{"compound": "Sm₁₆AsS₁₅", "space_group": "P4/mmm", "method": "DFT (PBEsol)", "PBEsol gap of the bands other than f, at the valence in the Hubbard-I limit [eV]": 0.0}
{"compound": "σ-Ni₂P₂O₇", "space_group": "P2₁/c", "method": "r2SCAN+U", "electron density of states mass [m_e]": 24, "effective density of conduction states at 300 K [per cm³]": 3e+21, "distance to the next conduction band of its spin [eV]": 0.00, "hole mass [m_e]": 9.2, "hole density of states mass [m_e]": 8.8, "effective density of valence states at 300 K [per cm³]": 6.5e+20}